With r2SCAN, we obtain for AlFe₄Sc₃Ge [I2₁2₁2₁, No. 24] a density of 5.45 g/cm^3, an energy relative to the most stable decomposition products of 72 meV per atom, a crystal binding energy relative to isolated atoms of 4.60 eV per atom and a density of states at the Fermi level of 0.48 per eV per atom.

With r2SCAN, we obtain for MgGd₂SeS₃ [R-3m, No. 166] a density of 4.67 g/cm^3, an energy relative to the most stable decomposition products of 36 meV per atom and a crystal binding energy relative to isolated atoms of 5.10 eV per atom.

With r2SCAN+rVV10, we obtain for KGeBrF₂ [Cmcm, No. 63] a density of 3.83 g/cm^3 and a crystal binding energy relative to isolated atoms of 3.73 eV per atom.

With PBEsol, we obtain for NiAgAl [I4mm] a density of 7.902 g/cm^3, an average nearest-neighbor distance ⟨dNN⟩ of 2.505 Å, a cell length a of 2.967 Å, a c-axis lattice parameter of 9.237 Å and a mean distance between the silver site and the 14 closest atoms of 2.813 Å.

With PBEsol, we obtain for ordered In₀.₂₅Ga₀.₇₅P [P-4m2, No. 115] a density of 4.359 g/cm^3, an average nearest-neighbor distance ⟨dNN⟩ of 2.383 Å, a cell length a of 3.914 Å, a c-axis lattice parameter of 11.14 Å and a mean distance between the phosphorus site and the 4 closest atoms of 2.403 Å.

Calculations on Mn₄As₂S [I-4m2, No. 119] with r2SCAN yield a density of 4.58 g/cm^3 and a crystal binding energy relative to isolated atoms of 3.69 eV per atom.

As measured, In2S3 (I41/amd) has a density of 4.63 g/cm³ and a cohesive energy of 3.45 eV per atom (heats of formation). With r2SCAN, we obtain for In2S3 [C2/m] a density of 4.52 g/cm^3, an energy relative to the most stable decomposition products of 30 meV per atom and a crystal binding energy relative to isolated atoms of 3.47 eV per atom.

Measurements on TaAs2 (C2/m) find a density of 10.34 g/cm³ (NbAs2 type, X-ray density, X-ray diffraction). Calculations on tantalum diarsenide (TaAs₂) [C2/m, No. 12] with vdW-DF3-opt2 yield a density of 10.16 g/cm^3, an energy relative to the most stable decomposition products of -111 meV per atom and a density of states at the Fermi level of 0.08 per eV per atom.